Simulation summary

According to DFT-r2SCAN, Hf2ZrV3N6 (P-62m) has a volume of the unit cell (12 atoms) of 123.5 Å³ and a volume per atom of 10.29 Å³.
At the DFT-r2SCAN level, SrMnO3 (Pm-3m) shows a cell volume V of 54.50 Å³ and a number of atoms in the cell of 5.
According to DFT-r2SCAN, KBS2O8 (P4/ncc) has a unit cell volume (Z = 4) of 602.4 Å³.
According to r²SCAN+D4, HgSb2 (I4_122) has a cell volume V of 382.0 Å³ and a number of formula units Z of 4.
At the DFT-PBEsol level, L12 NiAu3 shows a unit cell volume (4 atoms) of 61.55 Å³.
According to DFT-r2SCAN, Pt4C (Pm-3m) has a unit cell volume (Z = 1) of 70.91 Å³.
According to DFT (LDA), Fe4Ir4Mn4AlGa3 (P-43m) (remark: doubtful) has a unit-cell volume of 191.9 Å³, a number of formula units Z of 1 and a volume per atom of 11.99 Å³.
At the DFT-r2SCAN level, monoclinic yttria shows a cell volume V (30 atoms) of 412.5 Å³.